First-principles data

With PET-OMat-S (machine-learned potential), we obtain for Pd4Sr2As3Sb (P-4m2) a volume of the conventional unit cell of 212.9 Å³ and a number of formula units Z of 1.

Calculations on TlLa2NaTe4 (P2/m) with vdW-DF3-opt2 yield a volume of the conventional unit cell of 286.0 Å³ and a number of formula units Z of 1.

With PBE+D3(BJ), we obtain for Ti3NaSe6 (P-3m1) a volume of the conventional unit cell (Z = 1) of 204.1 Å³.

Calculations on Hf2AlNaO6 (P4/mmm) with MACE-MPA-0 (machine-learned potential) yield a volume of the conventional unit cell of 135.4 Å³ and a number of atoms in the cell of 10.

With r²SCAN+U+rVV10, we obtain for Mn3K2Br2Cl6 (R-3m) a volume of the conventional unit cell (hexagonal axes, 39 atoms) of 1064 Å³.

With r²SCAN, we obtain for L12 Ni3Ge (Pm-3m) a volume of the conventional unit cell (4 atoms) of 44.14 Å³ and a volume per atom of 11.04 Å³.

With B3LYP, we obtain for C40 NbSi2 (P6222) a volume of the conventional unit cell (9 atoms) of 135.0 Å³.

Calculations on Sn (P6/mmm) with rSCAN yield a volume of the conventional unit cell of 27.48 Å³, a number of atoms in the cell of 1 and a volume per atom of 27.48 Å³.

Calculations on Au3Ag2In (P-6m2) with optB88-vdW yield a volume of the conventional unit cell (Z = 1) of 114.3 Å³.

With HSE06+D3, we obtain for CuN3 (I41/amd) a volume of the conventional unit cell of 421.8 Å³ and a number of atoms in the cell of 32.

With r²SCAN+rVV10, we obtain for Ba2SnO3 (P21/c) a volume of the conventional unit cell (Z = 4) of 487.7 Å³.

With PBEsol, we obtain for TaLi2Se2 (P-4m2) a volume of the conventional unit cell (Z = 1) of 99.12 Å³.